crystal & space group & functional & result \\
\hline
monoclinic K$_{3}$TlCe$_{2}$S$_{6}$ & C2/m & r²SCAN+rVV10 & EFG V$_{zz}$ (Tl) 10.4 ×10²¹ V/m²; electric field gradient asymmetry η at the thallium nucleus 0.54 \\
tetragonal Pt$_{5}$GeSb & P4/mmm & r2SCAN meta-GGA & EFG V$_{zz}$ (Ge) 0.53 ×10²¹ V/m²; electric field gradient asymmetry η at the germanium nucleus 0.00; Ge quadrupolar coupling constant C$_{Q}$ (absolute value) 2.49 MHz; position of the highest-frequency peak in the germanium NQR spectrum 0.415 MHz; EFG V$_{zz}$ (Sb) -3.45 ×10²¹ V/m²; electric field gradient asymmetry η at the antimony nucleus 0.00 \\
monoclinic La$_{4}$SbPSe$_{2}$ & P2/m & r²SCAN+rVV10 & EFG V$_{zz}$ (Sb) 1.48 ×10²¹ V/m²; electric field gradient asymmetry η at the antimony nucleus 0.36; Sb quadrupolar coupling constant C$_{Q}$ (absolute value) 19.4 MHz; position of the highest-frequency peak in the antimony NQR spectrum 5.69 MHz; EFG V$_{zz}$ (P) 0.46 ×10²¹ V/m²; electric field gradient asymmetry η at the phosphorus nucleus 0.23 \\
monoclinic Ca$_{2}$FeSn$_{2}$ & C2/m & r2SCAN meta-GGA & EFG V$_{zz}$ (Fe) 2.27 ×10²¹ V/m²; electric field gradient asymmetry η at the iron nucleus 0.71 \\
hexagonal Sc$_{4}$AlN$_{3}$ & P6$_{3}$/mmc & r2SCAN meta-GGA & EFG V$_{zz}$ (Al) -5.51 ×10²¹ V/m²; electric field gradient asymmetry η at the aluminum nucleus 0.00; Al quadrupolar coupling constant C$_{Q}$ (absolute value) 19.5 MHz; position of the highest-frequency peak in the aluminum NQR spectrum 5.86 MHz \\
monoclinic Hf$_{4}$FeNiP$_{2}$ & Pm & r2SCAN meta-GGA & EFG V$_{zz}$ (Fe) 5.05 ×10²¹ V/m²; electric field gradient asymmetry η at the iron nucleus 0.70; EFG V$_{zz}$ (Ni) -3.10 ×10²¹ V/m²; electric field gradient asymmetry η at the nickel nucleus 0.87; Ni quadrupolar coupling constant C$_{Q}$ (absolute value) 12.1 MHz; position of the highest-frequency peak in the nickel NQR spectrum 6.79 MHz \\
Tl2GeI2Cl2 & I4/mmm & r²SCAN+rVV10 & EFG V$_{zz}$ (Tl) -2.24 ×10²¹ V/m²; electric field gradient asymmetry η at the thallium nucleus 0.00; EFG V$_{zz}$ (Ge) -2.61 ×10²¹ V/m²; electric field gradient asymmetry η at the germanium nucleus 0.00; Ge quadrupolar coupling constant C$_{Q}$ (absolute value) 12.4 MHz; position of the highest-frequency peak in the germanium NQR spectrum 2.06 MHz \\
ScHf2Zr7 & Immm & r2SCAN meta-GGA & EFG V$_{zz}$ (Sc) 3.83 ×10²¹ V/m²; electric field gradient asymmetry η at the scandium nucleus 0.34; Sc quadrupolar coupling constant C$_{Q}$ (absolute value) 20.4 MHz; position of the highest-frequency peak in the scandium NQR spectrum 4.32 MHz; EFG V$_{zz}$ (Hf) -8.90 ×10²¹ V/m²; electric field gradient asymmetry η at the hafnium nucleus 0.90 \\
tetragonal KLiSe & P4/nmm & r2SCAN meta-GGA & EFG V$_{zz}$ (K) 0.51 ×10²¹ V/m²; electric field gradient asymmetry η at the potassium nucleus 0.00; K quadrupolar coupling constant C$_{Q}$ (absolute value) 0.747 MHz; position of the highest-frequency peak in the potassium NQR spectrum 0.373 MHz; EFG V$_{zz}$ (Li) 0.06 ×10²¹ V/m²; electric field gradient asymmetry η at the lithium nucleus 0.00 \\
tetragonal VIr$_{3}$In$_{2}$ & P4/mmm & r2SCAN meta-GGA & EFG V$_{zz}$ (V) 1.58 ×10²¹ V/m²; electric field gradient asymmetry η at the vanadium nucleus 0.00; V quadrupolar coupling constant C$_{Q}$ (absolute value) 1.99 MHz; position of the highest-frequency peak in the vanadium NQR spectrum 0.427 MHz; EFG V$_{zz}$ (In) -6.20 ×10²¹ V/m²; electric field gradient asymmetry η at the indium nucleus 0.00 \\
Mg6IrBi2 & P-62m & r2SCAN meta-GGA & EFG V$_{zz}$ (Bi) 6.87 ×10²¹ V/m²; electric field gradient asymmetry η at the bismuth nucleus 0.00; Bi quadrupolar coupling constant C$_{Q}$ (absolute value) 70.1 MHz; position of the highest-frequency peak in the bismuth NQR spectrum 11.7 MHz \\
Sr2Pd3AlSi4 & P-4m2 & r2SCAN meta-GGA & EFG V$_{zz}$ (Sr) 2.98 ×10²¹ V/m²; electric field gradient asymmetry η at the strontium nucleus 0.42; Sr quadrupolar coupling constant C$_{Q}$ (absolute value) 22.0 MHz; position of the highest-frequency peak in the strontium NQR spectrum 3.62 MHz; EFG V$_{zz}$ (Al) -1.28 ×10²¹ V/m²; electric field gradient asymmetry η at the aluminum nucleus 0.00 \\
tetragonal Ni$_{2}$AgGa & P4/mmm & r2SCAN meta-GGA & EFG V$_{zz}$ (Ga) -0.49 ×10²¹ V/m²; electric field gradient asymmetry η at the gallium nucleus 0.00; Ga quadrupolar coupling constant C$_{Q}$ (absolute value) 2.05 MHz; position of the highest-frequency peak in the gallium NQR spectrum 1.02 MHz \\
tetragonal CoPd$_{6}$Zn & P4/mmm & r2SCAN meta-GGA & EFG V$_{zz}$ (Co) -3.54 ×10²¹ V/m²; electric field gradient asymmetry η at the cobalt nucleus 0.00; Co quadrupolar coupling constant C$_{Q}$ (absolute value) 36.0 MHz; position of the highest-frequency peak in the cobalt NQR spectrum 7.71 MHz; EFG V$_{zz}$ (Zn) 0.35 ×10²¹ V/m²; electric field gradient asymmetry η at the zinc nucleus 0.00 \\
monoclinic ScZr$_{4}$N & C2/c & r2SCAN meta-GGA & EFG V$_{zz}$ (Sc) 2.28 ×10²¹ V/m²; electric field gradient asymmetry η at the scandium nucleus 0.02; Sc quadrupolar coupling constant C$_{Q}$ (absolute value) 12.1 MHz; position of the highest-frequency peak in the scandium NQR spectrum 2.59 MHz; EFG V$_{zz}$ (N) -0.57 ×10²¹ V/m²; electric field gradient asymmetry η at the nitrogen nucleus 0.46 \\
rhombohedral SrMgAgAu & R3m & r2SCAN meta-GGA & EFG V$_{zz}$ (Sr) -4.41 ×10²¹ V/m²; electric field gradient asymmetry η at the strontium nucleus 0.00; Sr quadrupolar coupling constant C$_{Q}$ (absolute value) 32.5 MHz; position of the highest-frequency peak in the strontium NQR spectrum 5.41 MHz; EFG V$_{zz}$ (Mg) 2.48 ×10²¹ V/m²; electric field gradient asymmetry η at the magnesium nucleus 0.00 \\
monoclinic Ca$_{2}$Mg$_{3}$Au$_{4}$ & P2$_{1}$/c & r2SCAN meta-GGA & EFG V$_{zz}$ (Ca) 0.69 ×10²¹ V/m²; electric field gradient asymmetry η at the calcium nucleus 0.90; Ca quadrupolar coupling constant C$_{Q}$ (absolute value) 0.684 MHz; position of the highest-frequency peak in the calcium NQR spectrum 0.134 MHz \\
hexagonal Pd$_{6}$In$_{2}$Te & P$\bar{6}$2m & r2SCAN meta-GGA & EFG V$_{zz}$ (In) 12.6 ×10²¹ V/m²; electric field gradient asymmetry η at the indium nucleus 0.00; In quadrupolar coupling constant C$_{Q}$ (absolute value) 236 MHz; position of the highest-frequency peak in the indium NQR spectrum 39.3 MHz; EFG V$_{zz}$ (Te) 6.70 ×10²¹ V/m²; electric field gradient asymmetry η at the tellurium nucleus 0.00 \\
tetragonal Mg$_{2}$Pd$_{2}$Pt$_{4}$B & I4/mmm & r2SCAN meta-GGA & EFG V$_{zz}$ (B) 0.55 ×10²¹ V/m²; electric field gradient asymmetry η at the boron nucleus 0.00; B quadrupolar coupling constant C$_{Q}$ (absolute value) 0.544 MHz; position of the highest-frequency peak in the boron NQR spectrum 0.272 MHz \\
trigonal CsTlTiF$_{6}$ & P312 & r2SCAN meta-GGA & EFG V$_{zz}$ (Cs) 1.11 ×10²¹ V/m²; electric field gradient asymmetry η at the cesium nucleus 0.00; Cs quadrupolar coupling constant C$_{Q}$ (absolute value) 0.092 MHz; position of the highest-frequency peak in the cesium NQR spectrum 0.020 MHz; EFG V$_{zz}$ (Tl) 10.4 ×10²¹ V/m²; electric field gradient asymmetry η at the thallium nucleus 0.00 \\
hexagonal Ca$_{2}$AuZn$_{2}$As$_{3}$ & P6$_{3}$/mmc & r2SCAN meta-GGA & EFG V$_{zz}$ (Ca) 0.01 ×10²¹ V/m²; EFG V$_{zz}$ (Zn) -0.94 ×10²¹ V/m²; electric field gradient asymmetry η at the zinc nucleus 0.00; Zn quadrupolar coupling constant C$_{Q}$ (absolute value) 2.78 MHz; position of the highest-frequency peak in the zinc NQR spectrum 0.834 MHz \\
orthorhombic CaLa$_{2}$Ru$_{6}$P$_{6}$ & Immm & r2SCAN meta-GGA & EFG V$_{zz}$ (Ca) -1.39 ×10²¹ V/m²; electric field gradient asymmetry η at the calcium nucleus 0.18; Ca quadrupolar coupling constant C$_{Q}$ (absolute value) 1.38 MHz; position of the highest-frequency peak in the calcium NQR spectrum 0.294 MHz; EFG V$_{zz}$ (La) -6.48 ×10²¹ V/m²; electric field gradient asymmetry η at the lanthanum nucleus 0.23 \\
Cs2NaCdF6 & Fm-3m & r2SCAN meta-GGA & EFG V$_{zz}$ (Cs) 0.00 ×10²¹ V/m²; EFG V$_{zz}$ (Na) 0.00 ×10²¹ V/m²; EFG V$_{zz}$ (Cd) 0.00 ×10²¹ V/m²; EFG V$_{zz}$ (F) 12.9 ×10²¹ V/m²; electric field gradient asymmetry η at the fluorine nucleus 0.00 \\
monoclinic Ba$_{8}$Rh$_{3}$Ag$_{2}$ & C2/m & r2SCAN meta-GGA & EFG V$_{zz}$ (Ag) 2.05 ×10²¹ V/m²; electric field gradient asymmetry η at the silver nucleus 0.79 \\
tetragonal EuRh$_{2}$P$_{2}$ & I4/mmm & r2SCAN meta-GGA & EFG V$_{zz}$ (Eu) -3.49 ×10²¹ V/m²; electric field gradient asymmetry η at the europium nucleus 0.00; Eu quadrupolar coupling constant C$_{Q}$ (absolute value) 76.3 MHz; position of the highest-frequency peak in the europium NQR spectrum 22.9 MHz; EFG V$_{zz}$ (Rh) -1.35 ×10²¹ V/m²; electric field gradient asymmetry η at the rhodium nucleus 0.00 \\
orthorhombic HfPt$_{2}$Cu & Pmmn & r2SCAN meta-GGA & EFG V$_{zz}$ (Cu) 4.07 ×10²¹ V/m²; electric field gradient asymmetry η at the copper nucleus 0.02 \\
Rb2PbSnBr6 & P21/c & r²SCAN+rVV10 & EFG V$_{zz}$ (Sn) 1.28 ×10²¹ V/m²; electric field gradient asymmetry η at the tin nucleus 0.33 \\
Rb3Nb(O2)4 & I-42m & r2SCAN meta-GGA & EFG V$_{zz}$ (Nb) -13.3 ×10²¹ V/m²; electric field gradient asymmetry η at the niobium nucleus 0.00; Nb quadrupolar coupling constant C$_{Q}$ (absolute value) 103 MHz; position of the highest-frequency peak in the niobium NQR spectrum 17.2 MHz \\
trigonal CsKTcF$_{6}$ & P$\bar{3}$1c & r2SCAN meta-GGA & EFG V$_{zz}$ (F) 10.4 ×10²¹ V/m²; electric field gradient asymmetry η at the fluorine nucleus 0.04 \\
monoclinic YCuSe$_{2}$ & P2$_{1}$/c & r2SCAN meta-GGA & EFG V$_{zz}$ (Y) -4.53 ×10²¹ V/m²; electric field gradient asymmetry η at the yttrium nucleus 0.52; EFG V$_{zz}$ (Cu) 1.12 ×10²¹ V/m²; electric field gradient asymmetry η at the copper nucleus 0.41; Cu quadrupolar coupling constant C$_{Q}$ (absolute value) 5.94 MHz; position of the highest-frequency peak in the copper NQR spectrum 3.05 MHz \\
Ba2ZnGe2OS6 & P-421m & r2SCAN meta-GGA & EFG V$_{zz}$ (Ba) 2.42 ×10²¹ V/m²; electric field gradient asymmetry η at the barium nucleus 0.99; Ba quadrupolar coupling constant C$_{Q}$ (absolute value) 13.8 MHz; position of the highest-frequency peak in the barium NQR spectrum 7.96 MHz; EFG V$_{zz}$ (Zn) 0.28 ×10²¹ V/m²; electric field gradient asymmetry η at the zinc nucleus 0.00 \\
tetragonal BaRh$_{2}$GaGe & I4mm & r2SCAN meta-GGA & EFG V$_{zz}$ (Ga) 4.99 ×10²¹ V/m²; electric field gradient asymmetry η at the gallium nucleus 0.00; Ga quadrupolar coupling constant C$_{Q}$ (absolute value) 20.6 MHz; position of the highest-frequency peak in the gallium NQR spectrum 10.3 MHz; EFG V$_{zz}$ (Ge) 4.80 ×10²¹ V/m²; electric field gradient asymmetry η at the germanium nucleus 0.00 \\